HfZr₄Rh (C2/m); r²SCAN; 5d orbital population per Hf atom (occupied states) 2.9; centroid of the occupied Hf 5d PDOS (E_F = 0) -1.74 eV; 4d orbital population per Zr atom (occupied states) 3.1; centroid of the occupied Zr 4d PDOS (E_F = 0) -1.79 eV; 4d orbital population per Rh atom (occupied states) 8.2; centroid of the occupied Rh 4d PDOS (E_F = 0) -3.25 eV
cubic CsPbCl3 (Pm-3m); HSE06+D3; ΔE_f -1.7 eV atom⁻¹
Ba5Sc6O14 (Cmc21); r²SCAN; electron Fröhlich coupling constant 2.88; polaronic binding energy of a conduction electron 134 meV; electron effective mass including polaronic renormalisation 0.95 m0; average LO phonon energy 45 meV
corundum-type thallium(III) oxide; r²SCAN; fraction of incident sunlight absorbed by an opaque specimen 78 %; luminous transmittance of a 10 nm thick film 70 %; energy width ΔE of the hyperbolic window 0.00 eV; mean imaginary part of the interband dielectric function from 800 to 2500 nm 2.5
CaIr₂Si₂ (I4/mmm); r²SCAN; ρλ along the worst axis 19.8 ×10⁻¹⁶ Ω m²
Ta₂NbRuPt₂ (Pmma), 99Ru Mössbauer spectrum; r²SCAN; Ru isomer shift relative to Ru metal 0.08 mm/s; Ru quadrupole interaction eQV_zz -0.45 mm/s; main component V_zz of the EFG tensor at Ru -5.80 ×10²¹ V/m²; η_Q(Ru) 0.14
vanadium sesquioxide (V₂O₃) (P1̄), at T = 600 K; r2SCAN+U; force from third-order IFCs as % of that from second-order IFCs at classical thermal displacements 22; Γ_4ph as a percentage of Γ_total for heat-carrying phonons 7; percentage of κ_lat carried by phonon coherences 8
Zn₂PCl (I4̄2d); r²SCAN; energy above hull (E_hull) 19 meV atom⁻¹; E_coh 2.58 eV atom⁻¹; density 3.74 g/cm^3
CdBe₃S₃Se (Pmm2), uniaxially strained by -1.5% along [100]; r²SCAN; lowest ω_opt(Γ) (< 0 if imaginary) 67.40 cm⁻¹
Na₃PuO₄ (Fmmm), +3.6% (001) biaxial strain, out-of-plane dimension fixed; r²SCAN; magnetic moment per atom 0.4 μB/atom
ordered Mg₀.₅Zn₀.₅La₂ (P4/mmm), Al-on-Mg substitution, 1-in-4 replacement; r²SCAN; DOS within ~0.4 eV of E_F 1.167 states/eV per atom
erbium orthovanadate (ErVO₄) (I4₁/a), (001)-oriented surface, 11.0 Å thick; GGA-PBEsol; avg. NN distance r_NN 1.809 Å; vertical distance between the film's topmost and bottommost nuclei 10.05 Å; shortest interatomic distance d_min 1.689 Å
Ta₂NbMo (P4/mmm); r²SCAN; Ta 5d projected DOS at the Fermi level (states/eV per Ta atom) 0.82; Nb 4d projected DOS at the Fermi level (states/eV per Nb atom) 1.13; Mo 4d projected DOS at the Fermi level (states/eV per Mo atom) 0.96
BaSiN₂ (Cmce); r²SCAN; K_0 103 GPa
YbNiIn2 (Cmcm); HSEsol; DOS within ~0.2 eV of E_F 0.369 states/eV per atom
Sc₂BiSb (P6₃/mmc), (0001)-oriented surface, terminated by half a plane of Bi, with Sc beneath; r2SCAN+rVV10; Δz of surface Bi (positive away from the slab center) 0.07 Å